DFT results

formula & symmetry & method & remark & result \\
\hline
barium copper selenide (Ba2CuSe3) & P-6, No. 174 & r²SCAN & - & unit-cell volume 236.6 Å³; number of formula units Z 1 \\
zinc cadmium selenide (ZnCd2Se3) & P3m1, No. 156 & GGA-PBEsol & - & unit-cell volume (12 atoms) 313.6 Å³ \\
O8Rb3Ta & I-42m, No. 121 & r²SCAN & - & unit-cell volume 401.8 Å³; number of formula units Z 2 \\
C2O4P4Se3 & C2/c, No. 15 & r2SCAN+D3(BJ) & - & unit-cell volume (Z = 4) 1006 Å³; volume per atom 19.35 Å³ \\
F & C2/m, No. 12 & r2SCAN+D3(BJ) & doubtful & unit-cell volume (4 atoms) 56.93 Å³ \\
BeLiVO4 & I-4 & LDA & - & unit-cell volume 147.3 Å³; number of formula units Z 2 \\
Sn2SSeTe2 & Pm & r2SCAN+rVV10 & - & unit-cell volume 171.1 Å³; number of formula units Z 1 \\
NiAs-type BeTe & P63/mmc & PET-MAD-S 1.6 (machine-learned potential) & - & unit-cell volume 78.16 Å³; number of formula units Z 2 \\